crystal & space group & method & remark & E$_{mix}$ (ref. Ge$_{2}$C and Sn$_{2}$C, both I$\bar{4}$m2) [meV per atom] \\
\hline
ordered Sn$_{0.25}$Ge$_{1.75}$C & C2 & r²SCAN & doubtful: the cell and its end members may not have kept one structure & 42.68 \\